First-principles data

KBiHfTiO$_{6}$ [F$\bar{4}$3m] | GGA-PBEsol | volume of the conventional unit cell: 505.0 Å³ | number of formula units Z: 4
intermetallic RhCuAg$_{4}$ [Pmmm] | SevenNet-0 (machine-learned potential) | volume of the conventional unit cell (6 atoms): 98.49 Å³